{"formula": "Ca2AuBi", "sg": "Fm-3m", "case": "-0.75% biaxial strain in the (001) plane", "xc": "revTPSS", "energy difference ΔE with respect to the unstrained lattice [meV atom⁻¹]": 1.095, "avg. in-plane stress (+ = tension) [GPa]": -0.796}
{"formula": "silver sulphide", "sg": "P2_12_12_1", "xc": "r2SCAN+SOC", "remark": "The undoped crystal's own electrons and holes change the coefficient by 10 μV/K or more up to 10²⁰ per cm³ at 300 K, up to 10²⁰ at 600 K and up to 10²⁰ at 900 K, and the second set's often at heavier doping and lower temperature too. Those values, of which some even have their sign reversed, hang on the overlap, and on giving electrons and holes the same relaxation time. r2SCAN can close a real gap. HSE06 gives these bands a gap of 0.11 eV", "thermopower S (undoped, c direction, 300 K) [uV/K]": -61, "thermopower S (undoped, c direction, 600 K) [uV/K]": -51, "thermopower S (undoped, c direction, 900 K) [uV/K]": -45}
{"formula": "TiCsP2S8", "sg": "Cc", "xc": "r2SCAN+rVV10", "mean atoms-in-molecules (AIM) basin volume for Cs [Å^3]": 40.1, "mean atoms-in-molecules (AIM) basin volume for Ti [Å^3]": 9.0, "mean atoms-in-molecules (AIM) basin volume for P [Å^3]": 10.1, "mean atoms-in-molecules (AIM) basin volume for S [Å^3]": 30.8}
{"formula": "NiZnSi", "sg": "P4/nmm", "xc": "r2SCAN", "free-carrier plasma frequency [eV]": 6.57, "rms electron group velocity at EF [×10⁵ m/s]": 6.84, "resistivity–mean free path product (ρλ) [×10⁻¹⁶ Ω m²]": 8.13, "minimum plasma energy ħω_p [eV]": 6.31, "largest principal plasma frequency [eV]": 6.69, "resistivity–mean free path product along the best axis [×10⁻¹⁶ Ω m²]": 7.64}